Formula  Space group  Case  Theory  Remark  Result
cubic GaSb  -  Zn_Ga–V_Sb center  HSE  -  E(+2/0) - E_VBM 0.10 eV; E_CBM - E(+2/0) 0.65 eV
tetragonal SrCu₂As₂  P4/nmm  -  r²SCAN  -  average Bader volume of Sr 17.9 Å^3; average Bader volume of Cu 14.4 Å^3; average Bader volume of As 23.1 Å^3
tetragonal Na₂HCl  P4/mmm  -  GGA-PBEsol  -  mean atomic volume 19.3 Å3/atom
NbW3S7Te  P3m1  -  r²SCAN+D3(BJ)+SOC  -  density of states within about 0.4 eV of the Fermi energy 0.219 states/eV per atom
monoclinic Zn₂MnSbO₆  P2₁/m  -  r²SCAN+U  -  d_NN(Mn–O) 1.92 angstrom; d_NN(Sb–O) 1.93 angstrom; d_NN(Zn–O) 1.98 angstrom
rhombohedral LiBi₂PdO₆  R3  -  HSE  -  max abs(m) in O atomic spheres 0.18 Bohr magnetons
amorphous Co45B35Fe20  -  -  r²SCAN  a learned potential made the glass; this method failed its lab check  phononic thermal conductivity k_ph at room temperature 0.91 W m⁻¹ K⁻¹
Si-I  -  N_Si–Zn_Si center  HSE  at or just beyond a band edge in HSE06  E(+1/0) - E_VBM -0.07 eV; E_CBM - E(+1/0) 1.21 eV
Mg4Se3S  Pmn21  (010) surface, ending in Mg2Se2 over Mg2SeS, from the bulk band edges  r²SCAN+rVV10  -  surface ionization potential 6.66 eV
orthorhombic Co₂RhNi₃Mg₆  Immm  +2% biaxial strain parallel to (001), zero out-of-plane strain  GGA-PBEsol  -  lowest optical phonon frequency at Γ (imaginary shown as negative) 63.27 cm-1
monoclinic BaPd₂Sn₂  P2₁/m  -  r²SCAN  -  D(E_F) 0.49 per eV per atom
monoclinic Y₂ZnMnO₆  P2₁/c  -  r²SCAN+U  -  average Bader volume of Y 11.9 Å^3; average Bader volume of Zn 8.2 Å^3; average Bader volume of Mn 6.5 Å^3; average Bader volume of O 11.9 Å^3
monoclinic LaY₃Co₂  C2/m  -  r²SCAN  -  Co–Co nearest-neighbor distance 2.32 angstrom; d_NN(La–Co) 2.74 angstrom; d_NN(Y–Co) 2.79 angstrom
tetragonal La₂Rh₃PdGe₄  P4̄m2  -  r²SCAN  -  reflectance at 450 nm 42 %; reflectance at 550 nm 42 %; reflectance at 633 nm 50 %; reflectance at 650 nm 53 %
trigonal YMgRh₂Si₂  P3̄m1  -  r²SCAN  -  (ρλ)_max (worst transport axis) 18.4 ×10⁻¹⁶ Ω m²
Sr2Ca2Ni3C5  C2/m  -  r²SCAN  -  mean atomic volume 16.5 Å3/atom